First-principles data

cubic Ti7Mn8Ga (Pm-3m)
functional: DFT (r2SCAN)
density: 6.25 g cm⁻³
cohesive energy: 4.00 eV per atom
DOS at EF: 0.73 per eV per atom

trigonal MgCd2F6 (P-31m)
functional: DFT (r2SCAN)
density: 5.107 g cm⁻³
mean distance to the closest neighbouring atom: 2.065 angstrom
unit-cell parameter a: 5.530 angstrom
length of lattice vector c: 4.458 angstrom
mean distance d_avg of the 6 nearest atoms from the Cd site: 2.236 angstrom

ScGaAl2O6 (Cm)
functional: DFT (r2SCAN)
density: 4.17 g cm⁻³
decomposition energy ΔEd (compound minus competing phases): 51 meV/atom
cohesive energy: 6.20 eV per atom

a-Hf0.78La0.14Si0.08O1.93
functional: r²SCAN+rVV10
remark: a learned potential made the glass
density: 8.346 g cm⁻³
elastic modulus: 119.354 GPa
average number of nearest neighbors per cation: 6.267
mean nearest-neighbour bond distance: 2.140 angstrom
energy of formation: -3.685 eV per atom

monoclinic Tb2Ir2Ge (C2/c)
functional: DFT (r2SCAN)
density: 12.81 g cm⁻³
decomposition energy ΔEd (compound minus competing phases): 2 meV/atom
DOS at EF: 0.61 per eV per atom

amorphous Hf73Zr20La7 oxide
functional: r²SCAN+rVV10
remark: a learned potential made the glass
density: 8.306 g cm⁻³
elastic modulus: 139.977 GPa
average number of nearest neighbors per cation: 6.397
mean nearest-neighbour bond distance: 2.143 angstrom
energy of formation: -3.721 eV per atom

trigonal Cu11Zn3GeS15 (P31m)
functional: DFT (r2SCAN)
density: 4.54 g cm⁻³
decomposition energy ΔEd (compound minus competing phases): 24 meV/atom
cohesive energy: 3.62 eV per atom
DOS at EF: 0.19 per eV per atom

tetragonal TiV8 (I4/mmm)
functional: DFT (r2SCAN)
density: 6.05 g cm⁻³